| compound | space group | functional | remark | magnetic moment [μB per formula unit] |
|---|---|---|---|---|
| CuMnAs | No. 129 | r²SCAN | not the ground state; doubtful: it relaxed to a cell whose proportions differ from the given one's by over 8% | 4.43 |
| CsPdNiF5 | No. 74 | r²SCAN | - | 0.00 |
| HfVCl6 | No. 163 | r2SCAN+U+rVV10 | the magnetic order is undecided | 0.00 |
| TiTa3Co8 | P-4m2 | r²SCAN | another spin order may be lower | 10.86 |
| TaGaAl2 | I4/mmm | r²SCAN | - | 0.00 |
| PrAuTe2 | Pbcm | r2SCAN+rVV10 | 4f moments left out | 0.00 |
| Pd6CuTe | No. 12 | r²SCAN | - | 0.00 |
| Rb4KCuO3 | No. 71 | r2SCAN+rVV10 | - | 0.00 |
| ZrNI | No. 40 | r2SCAN+rVV10 | - | 0.00 |
| NdCoSiF | No. 129 | r²SCAN | 4f moments left out | 0.00 |
| Ca12Fe8Zr7Si5O48 | No. 2 | r2SCAN+U | - | 0.00 |
| NaGdMgWO6 | P21 | r²SCAN | - | 0.00 |